{"formula": "triclinic magnesium indium molybdenum oxide Mg2InMoO6", "sg": "P1", "xc": "r2SCAN+U", "compression modulus [GPa]": 163}